monoclinic K2AcLaSe4 (P2/m); GGA-PBEsol; unit cell volume 259.3 Å³; number of atoms in the cell 8